compound  space group  system  method  remark  result
alpha-quartz silicon(IV) oxide  P3221  O-site S complexed with Si-site Zr  r2SCAN  some electrons of S_O–Zr_Si(-2) may be the host's own  transition level above valence band (-1/-2) 6.29 eV
Mg2HfTaN4  P2/m  -  r2SCAN  -  permittivity at 633 nm (ε1) 2.5; permittivity at 633 nm (ε2) 0.40
1L-MoxW1−xSe2 (x = 0.25)/1L-MoS2  -  -  r2SCAN+rVV10  -  binding energy 17.6 meV/Å²; spacing 3.48 Å; interface dipole -0.0510 eV
cubic vanadium gallium antimonide (V6GaSb)  Pm-3  -  r2SCAN  -  formation energy -0.23 eV/atom
monoclinic Mo3S4Se2  Cm  -  r2SCAN+rVV10  -  density 5.416 g/cm³; mean distance to the nearest neighbour 2.389 Å; lattice constant a 13.92 Å; lattice constant b 3.222 Å; lattice constant c 8.568 Å; β of the conventional cell 113.7 °
rhombohedral ordered In0.25Sc0.75N  R3m  -  HSE06  -  calculated smallest direct gap 2.802 eV
cubic barium silver copper fluoride (BaAg4Cu3F12)  Im-3  -  r2SCAN+U  -  energy above hull 102 meV/atom; density 5.48 g/cm³
triclinic C16H18Cs2N4O12V2  P-1  -  r2SCAN  -  r2SCAN gap without the coupling 1.81 eV
HfTi2Nb  P4/mmm  -  r2SCAN  -  field gradient Vzz (Hf) -6.69 ×10²¹ V/m²; field gradient's asymmetry (Hf) 0.00; quadrupole coupling size (Hf) 545 MHz; highest NQR line (Hf) 117 MHz; field gradient Vzz (Ti) 0.60 ×10²¹ V/m²; field gradient's asymmetry (Ti) 0.00
orthorhombic Ge2ON2  Cmc21  -  r2SCAN  signs depend on the cell's orientation  second-harmonic coefficient (d33) -5.62 pm/V; second-harmonic coefficient (d31) 2.56 pm/V; second-harmonic coefficient (d32) 1.78 pm/V
trigonal La-Co-Pd compound La6Co2Pd  P-31m  -  r2SCAN+rVV10  -  density of states within about 0.2 eV of the Fermi level 0.998 states/eV per atom
tetragonal Yb-Mo-Al compound YbMo2Al4  I4/mmm  -  r2SCAN  -  interband ε2 (0.5 eV) 49; interband ε2 (0.75 eV) 45; interband ε2 (1 eV) 30; interband ε2 (1.25 eV) 22; interband ε2 (1.5 eV) 23; interband ε2 (2 eV) 18
monoclinic Bi3Te4O10Cl5  C2/m  -  HSE06  -  calculated band gap 3.50 eV
monoclinic potassium sodium mercury selenide (KNaHgSe2)  P2/c  -  r2SCAN+rVV10 shifted to the HSE06 gap  -  onset of direct absorption at 1 per μm 2.95 eV; calculated onset above band gap 0.34 eV; onset of direct absorption at 10 per μm 3.50 eV; direct absorption at 589 nm 0.00 per μm; efficiency of an ideal solar cell 0.5 μm thick by direct absorption 4.4 %
Cs2Bi2Al2O7  P-3m1  -  r2SCAN + SOC  -  valence spin splitting 0.00 meV; valence spin splitting coefficient α 0.00 eV Å; conduction spin splitting 0.00 meV; conduction spin splitting coefficient α 0.00 eV Å
monoclinic diselenium pentoxide  P21/c  mobile electrons  r2SCAN + SOC  -  Seebeck coefficient at 300 K (doping 1e+18 per cm³) -664 μV/K; Seebeck coefficient at 300 K (doping 1e+19 per cm³) -467 μV/K; Seebeck coefficient at 300 K (doping 1e+20 per cm³) -273 μV/K; Seebeck coefficient at 300 K (doping 1e+21 per cm³) -100 μV/K
(Hf0.74Si0.26)O2 glass  -  -  r2SCAN+rVV10  a learned potential made the glass  Cahill-Pohl minimum thermal conductivity at 300 K 0.90 W/(m K); Cahill-Pohl minimum thermal conductivity at high temperature 1.0 W/(m K); longitudinal speed of sound 4.74 km/s; transverse speed of sound 2.54 km/s
tetragonal RbNa2SbS4  I-42m  -  r2SCAN + SOC  -  valence spin splitting 7 meV; conduction spin splitting 0.00 meV
ThCr2Si2-type LaCo2P2  I4/mmm  at 6 GPa  PBEsol  -  volume 14.7 Å³/atom
TiFeRhAl  F-43m  (110) surface, ending in TiFeRhAl over TiFeRhAl, from the bulk band edges  HSE06  -  surface ionization energy 4.62 eV
YAl3C3  P63/mmc  -  r2SCAN  -  mean Bader basin volume (Y) 12.9 Å³; mean Bader basin volume (Al) 4.5 Å³; mean Bader basin volume (C) 20.3 Å³
monoclinic barium calcium uranium oxide (Ba2CaUO6)  C2/m  Ba-site K, in the growth that favours it most  r2SCAN with HSE06 band edges  further charges may be stable  formation energy with Fermi level at valence band top (charge +1) 1.36 eV; formation energy with Fermi level at valence band top (charge -1) 2.08 eV
hexagonal Y-Pd-Sn compound YPdSn  P-62m  -  r2SCAN  -  superconducting temperature at other mu star (0.10) 0.00 K; superconducting temperature at other mu star (0.16) 0.00 K
cubic zinc(II) sulfide  -  S vacancy defect  HSE06  -  metastable transition level above valence band (+2/+1) 2.04 eV; metastable transition level below conduction band (+2/+1) 1.34 eV; metastable transition level above valence band (+1/0) 1.20 eV; metastable transition level below conduction band (+1/0) 2.17 eV